r2SCAN meta-GGA run on Sc2MgAg2Au2In (P-4m2) finished: theoretical energy band gap = 0.00 eV
r2SCAN meta-GGA run on Y5IrAg4 (P4/mmm) finished: real dielectric function ε_1(633 nm) = -3.7, imaginary dielectric function ε_2(633 nm) = 7.2